crystal, space group, theory, result
NiTi3C, Cmcm, r2SCAN, volume of the unit cell 263.2 Å³; number of formula units Z 4; volume per atom 13.16 Å³
Co5Ge, Cmmm, r2SCAN, unit-cell volume 136.0 Å³; number of formula units Z 2
AuBr3, P21/c, rev-vdW-DF2, cell volume V (16 atoms) 484.8 Å³
Sr2GaSn6, Amm2, r2SCAN, unit-cell volume (Z = 2) 534.8 Å³
SnPdFeGeS4, P63mc, r2SCAN+rVV10, cell volume 316.5 Å³; number of formula units Z 2
OsCrBa2O6, P-6m2, r2SCAN, unit cell volume 269.0 Å³; number of atoms in the cell 20
AlGaPAs, Pmm2, GFN1-xTB (tight binding), conventional cell volume 88.84 Å³; number of formula units Z 1
InPd, P213, r2SCAN, unit cell volume (8 atoms) 143.0 Å³
Ag2CdPt, P4mm, MACE-MPA-0 (machine-learned potential), cell volume V 71.54 Å³; number of formula units Z 1
In2Ga2AsSb3, R3m, LDA, unit cell volume (hexagonal axes) 704.9 Å³; number of formula units Z 3
Mo2Ru2CN3, P3m1, r2SCAN, conventional cell volume (Z = 1) 83.30 Å³
PtY2As2, P63mc, PBEsol, unit cell volume (Z = 2) 213.2 Å³